Computed values

At the derived from AMSET without the carriers' screening of phonons (r2SCAN's bands fitted to HSE06's, with spin-orbit coupling), and from the phonons' Boltzmann equation (r2SCAN+rVV10) level, CuGaSTe (I2_12_12_1) (temperature: 300) shows a ZT_max (p-type, T = 600 K, κph scaled from 300 K) of 0.316.